Computed values

We ran r2SCAN+rVV10, against HSE06's band edges on H at an interstitial site in As2Se2S (space group C2/m, No. 12) and found that its ionization energy of the deepest defect level, measured from the nearer band edge is 0.30 eV, its donor ionisation energy (EC − ED) is 0.30 eV, its EA − EV is 0.81 eV and its formation energy of H_i⁺ at the VBM is 0.59 eV.
When a substitutional Ga impurity in diamond-cubic Ge is calculated with a hydrogen-like model (on r2SCAN's band mass) (remark: a hydrogen-like estimate), the ionization energy of the deepest defect level, measured from the nearer band edge is 0.01 eV and the gallium acceptor ionization energy is 0.01 eV.
We ran r2SCAN+rVV10, against HSE06's band edges on H at an interstitial site in As2Te2S (space group R-3m, No. 166) (remark: relaxed again to a volume 8% larger than its try's) and found that its ionization energy of the deepest defect level, measured from the nearer band edge is 0.17 eV, its donor ionisation energy (EC − ED) is 0.17 eV, its EA − EV is 0.84 eV and its formation energy of H_i⁺ at the VBM is 0.70 eV.
We ran r2SCAN, against HSE06's band edges on As on Se's site in Ag2Ga2Se3S (space group C2) and found that its ionization energy of the deepest defect level, measured from the nearer band edge is 0.73 eV, its EA − EV is 0.92 eV, its classical capture barrier is 0.97 eV and its acceptor-related photoluminescence band maximum ħω_max is 0.77 eV.